PdCuAg2 (space group F-43m)
functional: DFT (r2SCAN)
states at the Fermi level: 0.27 per eV per atom

SrAu2 (space group Imma)
functional: PBEsol+SOC
phonon energy below which half of the resistivity at 77 K lies: 6.6 meV

BaYCuSe3 (space group Pnma)
functional: DFT (r2SCAN)
shear modulus: 22 GPa
Young's modulus: 56 GPa

Ta2Au (space group P4/nmm)
functional: DFT (r2SCAN)
lattice constant a: 3.361 Å
lattice constant c: 9.389 Å
density: 17.50 g/cm³
mean distance to the nearest neighbour: 2.828 Å
mean distance from Ta to its 14 nearest neighbours: 3.040 Å